Pt₃Rh₂Al [Cmmm, no. 65] by r²SCAN -> cell volume V 346.5 Å³, number of atoms in the cell 24, volume per atom 14.44 Å³
Pd2HgZn [P4/mmm] by PBEsol -> cell volume V (4 atoms) 61.28 Å³
Y₃AlO [Pm3̄m, no. 221] by r²SCAN -> cell volume V 105.1 Å³, number of formula units Z 1
Zr₆CN₄O [C2, no. 5] by HSE06 -> cell volume V 290.1 Å³, number of atoms in the cell 24
cubic SrZrO3 [Pm-3m] by r²SCAN -> cell volume V (5 atoms) 71.02 Å³, volume per atom 14.20 Å³
half-Heusler HfPdSn [F-43m] by r²SCAN -> cell volume V (12 atoms) 252.8 Å³
VAu [P2/m, no. 10] by LDA -> cell volume V 87.49 Å³, number of atoms in the cell 6
SnO₂ [P3₂21, no. 154] by MACE-MPA-0 (machine-learned potential) -> cell volume V (9 atoms) 174.2 Å³
K₂Mn(BO₃)₂ [R3̄m, no. 166] by r²SCAN -> cell volume V (hexagonal axes, 33 atoms) 375.2 Å³
HfZrTi₂Si₄ [Pmmm, no. 47] by PBEsol -> cell volume V (8 atoms) 126.1 Å³
NaC [I4₁/acd, no. 142] by PET-OMat-S (machine-learned potential) -> cell volume V 582.2 Å³, number of atoms in the cell 32
BaSrSn2S4 [P2/m] by PET-OMat-S (machine-learned potential) -> cell volume V (8 atoms) 226.0 Å³